Computed values

compound; symmetry; theory; remark; result
Ca5 Co2 N6; No. 15; r²SCAN; -; "stiffness matrix element C11 172 GPa; stiffness matrix element C12 73.2 GPa; stiffness matrix element C13 44.5 GPa; stiffness matrix element C22 143 GPa; stiffness matrix element C23 69.3 GPa; stiffness matrix element C33 190 GPa"
Hg1 S1 Sn1; No. 11; r2SCAN+rVV10; -; stiffness matrix element C46 1.0 GPa
La2CrO6; C2/c; r²SCAN; -; stiffness matrix element C46 -3.2 GPa
Ca1 O4 Y1; No. 8; r2SCAN and HSE06; -; "stiffness matrix element C11 181 GPa; stiffness matrix element C12 97.9 GPa; stiffness matrix element C13 51.5 GPa; stiffness matrix element C22 151 GPa; stiffness matrix element C23 44.1 GPa; stiffness matrix element C33 114 GPa"
Ag1 Au1 Ga2 Te4; No. 82; r2SCAN+rVV10; -; stiffness matrix element C16 -0.5 GPa
Al2 Bi1 Ga1 S6; No. 15; r2SCAN+rVV10; -; "stiffness matrix element C44 8.4 GPa; stiffness matrix element C55 16.9 GPa; stiffness matrix element C66 11.3 GPa; stiffness matrix element C15 -6.5 GPa; stiffness matrix element C25 -6.9 GPa; stiffness matrix element C35 -16.6 GPa"
CaLaPd4In2; P-6m2; r²SCAN; -; "stiffness matrix element C11 140 GPa; stiffness matrix element C12 75.8 GPa; stiffness matrix element C13 49.4 GPa; stiffness matrix element C33 94.1 GPa; stiffness matrix element C44 26.0 GPa"
Ga1 La4 Se1 Te2; No. 10; r2SCAN+rVV10; -; "stiffness matrix element C11 97.9 GPa; stiffness matrix element C12 33.4 GPa; stiffness matrix element C13 44.2 GPa; stiffness matrix element C22 90.9 GPa; stiffness matrix element C23 49.5 GPa; stiffness matrix element C33 86.2 GPa"
strontium orthosilicate; No. 11; r²SCAN; -; "stiffness matrix element C11 124 GPa; stiffness matrix element C12 37.4 GPa; stiffness matrix element C13 63.1 GPa; stiffness matrix element C22 92.9 GPa; stiffness matrix element C23 50.4 GPa; stiffness matrix element C33 125 GPa"
β-cesium chloride; -; r2SCAN+rVV10; -; "stiffness matrix element C11 40.1 GPa; stiffness matrix element C12 4.3 GPa; stiffness matrix element C44 2.6 GPa"
NaSm2IrO6; P21/c; r²SCAN; -; "stiffness matrix element C11 190 GPa; stiffness matrix element C12 105 GPa; stiffness matrix element C13 82.0 GPa; stiffness matrix element C22 226 GPa; stiffness matrix element C23 93.8 GPa; stiffness matrix element C33 196 GPa"
cesium fluorosulfate; No. 14; r²SCAN; -; stiffness matrix element C46 -0.3 GPa
Ga2 Hf1 Rh3; No. 164; r²SCAN; elastically unstable; "stiffness matrix element C11 260 GPa; stiffness matrix element C12 203 GPa; stiffness matrix element C13 155 GPa; stiffness matrix element C33 304 GPa; stiffness matrix element C44 -4.1 GPa; stiffness matrix element C14 62.2 GPa"
Ti2IrAu; P4/mmm; r²SCAN; -; "stiffness matrix element C11 297 GPa; stiffness matrix element C12 96.6 GPa; stiffness matrix element C13 162 GPa; stiffness matrix element C33 234 GPa; stiffness matrix element C44 86.5 GPa; stiffness matrix element C66 51.0 GPa"
Au1 Ga3 Pd4 Sr2; No. 115; r²SCAN; -; "stiffness matrix element C11 108 GPa; stiffness matrix element C12 66.0 GPa; stiffness matrix element C13 87.5 GPa; stiffness matrix element C33 120 GPa; stiffness matrix element C44 20.0 GPa; stiffness matrix element C66 8.4 GPa"
Cu1 Nb1 Ta1 Te4; No. 6; r²SCAN; -; "stiffness matrix element C44 36.7 GPa; stiffness matrix element C55 23.8 GPa; stiffness matrix element C66 39.5 GPa; stiffness matrix element C15 3.0 GPa; stiffness matrix element C25 -3.7 GPa; stiffness matrix element C35 -6.1 GPa"
Ge4 Ir3 Pt1; No. 6; r²SCAN; -; "stiffness matrix element C44 77.9 GPa; stiffness matrix element C55 79.0 GPa; stiffness matrix element C66 82.4 GPa; stiffness matrix element C15 1.6 GPa; stiffness matrix element C25 0.4 GPa; stiffness matrix element C35 3.6 GPa"
Ba1 S4 Sr1 V1; No. 11; r2SCAN+rVV10; -; "stiffness matrix element C44 19.4 GPa; stiffness matrix element C55 27.2 GPa; stiffness matrix element C66 8.7 GPa; stiffness matrix element C15 -18.9 GPa; stiffness matrix element C25 -1.6 GPa; stiffness matrix element C35 6.9 GPa"
Mg4 S8 Sc3; No. 12; r²SCAN; -; "stiffness matrix element C44 46.7 GPa; stiffness matrix element C55 49.5 GPa; stiffness matrix element C66 51.6 GPa; stiffness matrix element C15 -1.9 GPa; stiffness matrix element C25 0.5 GPa; stiffness matrix element C35 -1.6 GPa"
Al1 Co5 Y12; No. 71; r²SCAN; -; "stiffness matrix element C44 35.5 GPa; stiffness matrix element C55 31.6 GPa; stiffness matrix element C66 29.9 GPa"
C18H8B2N4S4; No. 2; r2SCAN+rVV10; -; "stiffness matrix element C45 1.7 GPa; stiffness matrix element C46 -2.9 GPa; stiffness matrix element C56 -2.6 GPa"
ScZr2Cu; I4/mmm; r²SCAN; -; "stiffness matrix element C11 139 GPa; stiffness matrix element C12 69.2 GPa; stiffness matrix element C13 73.9 GPa; stiffness matrix element C33 119 GPa; stiffness matrix element C44 59.4 GPa; stiffness matrix element C66 55.7 GPa"
Er3 La1 S6; No. 11; r²SCAN; -; "stiffness matrix element C11 130 GPa; stiffness matrix element C12 39.9 GPa; stiffness matrix element C13 56.4 GPa; stiffness matrix element C22 137 GPa; stiffness matrix element C23 54.6 GPa; stiffness matrix element C33 141 GPa"
Cu6 In1 Sn1; No. 25; r²SCAN; -; "stiffness matrix element C44 33.2 GPa; stiffness matrix element C55 52.9 GPa; stiffness matrix element C66 54.2 GPa"
Ca8 Mg1 Sr4; No. 12; r²SCAN; -; "stiffness matrix element C44 13.5 GPa; stiffness matrix element C55 9.3 GPa; stiffness matrix element C66 6.3 GPa; stiffness matrix element C15 5.2 GPa; stiffness matrix element C25 2.7 GPa; stiffness matrix element C35 -8.9 GPa"
Al3 Nd1 O8 Pb2; No. 224; r²SCAN; -; "stiffness matrix element C11 150 GPa; stiffness matrix element C12 85.5 GPa; stiffness matrix element C44 66.1 GPa"
Ba1 Co1 O8 Te2; No. 12; r2SCAN+U; -; "stiffness matrix element C11 47.1 GPa; stiffness matrix element C12 25.7 GPa; stiffness matrix element C13 24.0 GPa; stiffness matrix element C22 116 GPa; stiffness matrix element C23 44.2 GPa; stiffness matrix element C33 71.0 GPa"
Cu2 In1 Mg1; No. 194; r²SCAN; -; "stiffness matrix element C11 161 GPa; stiffness matrix element C12 81.6 GPa; stiffness matrix element C13 41.3 GPa; stiffness matrix element C33 151 GPa; stiffness matrix element C44 41.7 GPa"
Gd1 O2; No. 12; r²SCAN; -; stiffness matrix element C46 15.4 GPa
Fe2 O6 Sc1 Sn1; No. 1; r2SCAN+U; -; "stiffness matrix element C45 -5.6 GPa; stiffness matrix element C46 -8.4 GPa; stiffness matrix element C56 3.6 GPa"
C2 Ca1 O6 Sr1; No. 26; r²SCAN; -; "stiffness matrix element C44 29.8 GPa; stiffness matrix element C55 32.6 GPa; stiffness matrix element C66 19.2 GPa"
C18H14F4I2N2S2; P-1; r2SCAN+rVV10; -; "stiffness matrix element C24 0.7 GPa; stiffness matrix element C25 0.9 GPa; stiffness matrix element C26 1.0 GPa; stiffness matrix element C34 -1.4 GPa; stiffness matrix element C35 -2.2 GPa; stiffness matrix element C36 1.9 GPa"